ScNbPt<sub>6</sub> [P4/mmm] by r2SCAN => plasma energy 2.05 eV, square root of the mean-square Fermi velocity 4.02 ×10⁵ m/s, ρ<sub>0</sub> × λ 58.7 ×10⁻¹⁶ Ω m², lowest plasma frequency ω<sub>p</sub> 1.91 eV, maximum plasma frequency 2.12 eV, product of resistivity and electron mean free path along the most favourable axis 54.9 ×10⁻¹⁶ Ω m²
Li<sub>2</sub>CuPS<sub>4</sub> [I-42m] by PBEsol => cell volume per atom 17.9 Å3/atom
Ca4TeSI2 [P2/m] by LDA => cell volume per atom 28.1 Å3/atom
6H-Ba<sub>3</sub>YIr<sub>2</sub>O<sub>9</sub> by HSE06 => computed energy gap for one spin direction 1.33 eV
Zr2PdSi2 [Immm], neutral Pd-on-Si antisite, 35-atom cell, from the pure elements by PBEsol => defect formation energy 1.35 eV
KNaCoO<sub>3</sub> [C2/c] by r2SCAN+U => hole effective mass at 14° from the c* axis 2.2 m₀, hole band mass in a direction inclined at 14° to [100] 8.7 m₀, hole effective mass along the b axis 36 m₀
zinc orthosilicate-II, Zn 2p, reference: zinc, in space group 194 by r2SCAN => BE relative to the VBM 1019.75 eV, core-level binding energy shift -2.05 eV, initial-state core-level shift -4.51 eV, BE shift due to core-hole screening 2.46 eV
SrV4O9 [P4/n], at 300 K by r2SCAN+U => cubic anharmonicity of the forces at classical thermal amplitudes as a percentage of the harmonic term 16, Γ<sub>4ph</sub> as a percentage of Γ<sub>total</sub> for heat-carrying phonons 6, coherence contribution to lattice thermal conductivity in percent 6
potassium bismuth double tungstate [C2/c], evaluated at temperature T = 300 K by r2SCAN => lattice thermal conductivity along the a axis within a single 100 nm grain 1.4 W m⁻¹ K⁻¹, lattice thermal conductivity along the b axis within a single 100 nm grain 0.98 W m⁻¹ K⁻¹, phonon thermal conductivity in the c direction inside one 100 nm grain 1.8 W m⁻¹ K⁻¹
Ba<sub>3</sub>CaRuO<sub>6</sub> [R-3c] by r2SCAN => magnitude of the Ca quadrupole coupling constant 6.12 MHz, Ca NQR frequency ν<sub>NQR</sub> (highest line) 1.31 MHz, ruthenium electric field gradient (V<sub>zz</sub>) -21.9 ×10²¹ V/m², Ru quadrupolar asymmetry parameter η<sub>Q</sub> 0.00, magnitude of the Ru quadrupole coupling constant 244 MHz, Ru NQR frequency ν<sub>NQR</sub> (highest line) 73.1 MHz
strontium selenate [P2<sub>1</sub>/c], start: r²SCAN by GW (G₀W₀@r2SCAN) => computed electronic band gap 7.39 eV
Ca<sub>4</sub>ZrN<sub>3</sub> [R-3m] by r2SCAN, for the best-conducting or the mean polarisation => E<sub>pl</sub> of the lowest plasmon mode (best-conducting or average polarization) 1.72 eV
LaSn<sub>3</sub>S<sub>6</sub> [P2<sub>1</sub>/m], (001) face, Sn-terminated, with S beneath by r2SCAN+rVV10 => outward shift δz of outer Sn atoms with respect to mid-slab -0.46 angstrom
La<sub>2</sub>RhAu<sub>2</sub> [C2/m] by r2SCAN => ΔH<sub>f</sub> -0.85 eV per atom
Y<sub>4</sub>Rh<sub>2</sub>IrGa [P4/mmm] by r2SCAN => elastic constant C<sub>11</sub> 158 GPa, elastic constant C<sub>12</sub> 77.9 GPa, elastic constant C<sub>13</sub> 86.1 GPa, elastic constant C<sub>33</sub> 146 GPa, elastic constant C<sub>44</sub> 42.8 GPa, elastic constant C<sub>66</sub> 26.8 GPa
GaAlTeS [P3m1] by r2SCAN and r2SCAN+rVV10 (remark: signs depend on the cell's orientation) => electronic contribution to the Pockels coefficient r<sub>22</sub> -1.55 pm/V, electronic contribution to the Pockels coefficient r<sub>51</sub> 1.26 pm/V, electronic contribution to the Pockels coefficient r<sub>33</sub> -0.92 pm/V, electronic contribution to the Pockels coefficient r<sub>13</sub> 0.89 pm/V
cubic germanium monotelluride [Fm-3m] by r2SCAN => density 6.23 g/cm^3, E<sub>coh</sub> 3.07 eV per atom; vs lab value: density = 6.14 g/cm³ (halite); GeTe (R3m): cohesive energy = 589 kJ/mol (heats of formation)
TbRh2Ge2 [I4/mmm] by r2SCAN => number of electrons in occupied 4p states per Ge atom 2.8, occupied Ge 4p band centre relative to E<sub>F</sub> -3.99 eV
melt-quenched amorphous hafnium lanthanum tantalum titanium oxide (La/(Hf+La+Ta+Ti) = 0.24, Ta/(Hf+La+Ta+Ti) = 0.16, Ti/(Hf+La+Ta+Ti) = 0.07) by r2SCAN+rVV10 (remark: a learned potential made the glass) => density 8.045 g/cm^3, modulus of elasticity 118.747 GPa, mean number of nearest neighbours around a cation 6.461, mean bond distance 2.189 angstrom, formation energy -3.615 eV per atom
Fm-3m Al(110) on P-3m1 PdTe2(0001), fit 2 by r2SCAN+rVV10 => W<sub>sep</sub> 1.10 J/m^2, shortest interatomic distance across the interface 2.64 angstrom, ΔΦ (film relative to the substrate) -0.582 eV
Rb<sub>2</sub>SmHoSe<sub>4</sub> [P2/m] by r2SCAN+rVV10 shifted to the HSE06 gap => long-wavelength refractive index 2.28, electronic contribution to the dielectric constant 5.18, 589 nm refractive index 2.43, double refraction at long wavelengths 0.114, refractive-index anisotropy at 589 nm 0.159, threshold energy for direct absorption of 1 per micrometer 3.33 eV
La<sub>2</sub>Y<sub>2</sub>PSbBi<sub>2</sub> [P2/m] by r2SCAN => D(E) averaged from about 0.4 eV below to about 0.4 eV above E<sub>F</sub> 0.149 states/eV per atom
C<sub>10</sub>H<sub>24</sub>ClGaN<sub>2</sub>O<sub>2</sub> [P-1] by r2SCAN+rVV10 shifted to the HSE06 gap => 589 nm refractive index for polarization 36° off the c-axis 1.59, n(589 nm) at 54° from the b axis 1.61, n(589 nm) at 37° from the b axis 1.62
Cr2Pd9Zn [P4/mmm], Ti substituting for Cr, 1 in 8 by r2SCAN (remark: not the ground state; doubtful: it includes the strain energy of another functional's geometry) => substitution energy -2.40 eV